compound & symmetry & case & method & formation energy [eV] \\
\hline
Ti$_{3}$Ir$_{2}$CuGaAl$_{2}$ & Amm2 & neutral Ga antisite on the Ir site, 27-atom cell, from the pure elements & r2SCAN+SOC & 1.6 \\